Simulation summary

NbTi$_3$CN$_3$ in P4/mmm, same cell size and shape as Ti$_3$HfCN$_3$ by GGA-PBEsol => density of states within about 0.2 eV of the Fermi level 0.401 states/eV per atom
Mo4Cr in I4/m by r²SCAN => shear modulus 119 GPa, Young's modulus 303 GPa, Poisson ratio 0.28, density 9.64 g/cm³, hydrostatic bulk modulus 225 GPa, universal anisotropy index 0.36